DFT results

r²SCAN run on rhombohedral ordered Mg0.5Hg0.5O(01-12) surface [R-3m], O termination above MgHg finished: surface energy = 0.5 J/m²
r²SCAN run on monoclinic Cu2SiTe3(010) surface [Cc] finished: surface energy = 0.4 J/m²
r²SCAN run on hexagonal MoRu3(10-10) surface [P6_3/mmc], 2 Ru termination above MoRu finished: surface energy = 2.7 J/m²
HISS run on trigonal RaSr2S3(10-10) surface [P-3m1], 11.3 Å film (remark: doubtful: it includes the strain energy of another functional's geometry) finished: surface energy = 1.1 J/m²
r2SCAN+rVV10 run on Mg8GeSb [Pmmm], (012) surface finished: surface energy = 0.7 J/m²
r²SCAN run on monoclinic EuRuSi2(001) surface [P2_1/m] finished: surface energy = 1.4 J/m²
GGA-PBEsol run on CaAuAl [P-62m], (10-10) surface, 18.5 Å film finished: surface energy = 1.0 J/m²
r²SCAN run on La2Mg2Al15 [R-3m], (01-12) surface finished: surface energy = 0.8 J/m²
r²SCAN run on Fr2Nd2MgCdPo6 [Amm2], (001) surface (remark: may be polar) finished: surface energy = 0.3 J/m²
GGA-PBEsol run on monoclinic HfZrCoSi2(010) surface [C2/m], 5.8 Å film finished: surface energy = 2.7 J/m²
r²SCAN run on HfO2 [Pbcn], (110) surface finished: surface energy = 1.6 J/m²
r²SCAN run on MnP-type nickel monosilicide(011) surface [Pnma], no spin finished: surface energy = 1.7 J/m²
r²SCAN run on monoclinic Zr6Sb2N(20-1) surface [C2/m] finished: surface energy = 1.6 J/m²
r2SCAN+rVV10 run on monoclinic LaY3Se6(30-1) surface [P2_1/m], Se termination above 2 Se finished: surface energy = 0.7 J/m²
r²SCAN run on tetragonal W2Co(101) surface [P4_2/mnm] finished: surface energy = 3.4 J/m²
r²SCAN run on RhIrP [P4/nmm], (100) surface finished: surface energy = 2.0 J/m²
r²SCAN run on SrPb2Ge2O7 [R-3c], (0001) surface finished: surface energy = 0.6 J/m²
SevenNet-l3i5+D3(BJ) (machine-learned potential) run on tetragonal CuAsO4(110) surface [I4_1md], 6.7 Å film finished: surface energy = 0.7 J/m²
DFT-LDA run on tetragonal SrMg2AuGa(100) surface [I4mm], 8.9 Å film (remark: doubtful: it includes the strain energy of another functional's geometry) finished: surface energy = 0.9 J/m²
r2SCAN+rVV10 run on cubic Mg2Hf3Se8(100) surface [P2_13] finished: surface energy = 0.5 J/m²
r2SCAN+rVV10 run on monoclinic Ba2MgBr6(10-2) surface [P2_1/c] finished: surface energy = 0.3 J/m²
r2SCAN+rVV10 run on zincblende cadmium selenide(100) surface [F-43m] finished: surface energy = 0.6 J/m²
r²SCAN run on TaRuP [Pnma], (001) surface, ending in Ru over P finished: surface energy = 2.5 J/m²
r²SCAN run on hexagonal Ti3Mn3SiAs2(10-10) surface [P-62m], Ti termination above As finished: surface energy = 1.6 J/m²